First-principles data

r2SCAN+rVV10 run on melt-quenched amorphous Te0.34Ge0.28Se0.24Sb0.14 (remark: a learned potential made the glass) finished: material density = 5.24 g cm⁻³
r²SCAN run on tetragonal Na2Cd2OTe2 (I4/mmm, tetragonal) finished: D_calc = 5.48 g cm⁻³, signed distance to the hull of all other phases (positive above) = 42 meV/atom, E_coh = 2.63 eV atom⁻¹
r2SCAN+D3(BJ) run on As2S2Se (R3m) finished: D_calc = 4.629 g cm⁻³, ⟨d_NN⟩ = 2.566 Å, lattice constant a = 3.655 Å, c lattice constant = 27.25 Å, mean As-site bond distance (CN = 6) = 2.611 Å
r2SCAN+rVV10 run on a-Si26.2Ca5.7Al3.9O64.1 (remark: a learned potential made the glass) finished: material density = 2.410 g cm⁻³, E = 68.030 GPa, avg. CN of cations = 4.300, average bond length d_avg = 1.803 Å, energy of formation from the elements = -3.061 eV atom⁻¹
r²SCAN run on cubic Ta3N4 (I-43d, cubic) finished: D_calc = 14.45 g cm⁻³, signed distance to the hull of all other phases (positive above) = 484 meV/atom, E_coh = 6.97 eV atom⁻¹, density of states at the Fermi level = 0.78 per eV per atom
r2SCAN+rVV10 run on 2H-NbSe2 finished: D_calc = 6.14 g cm⁻³, signed distance to the hull of all other phases (positive above) = -46 meV/atom, E_coh = 5.07 eV atom⁻¹, density of states at the Fermi level = 0.28 per eV per atom; vs experimental value: density = 6.3 g/cm³ (hexagonal, 298 K)
r2SCAN+U+rVV10 run on CoWO3(SeO4) (Pmn21) finished: D_calc = 5.68 g cm⁻³, signed distance to the hull of all other phases (positive above) = 29 meV/atom
r2SCAN+rVV10 run on monoclinic NOF3 (Cc, monoclinic) finished: D_calc = 2.34 g cm⁻³, signed distance to the hull of all other phases (positive above) = -134 meV/atom, E_coh = 2.64 eV atom⁻¹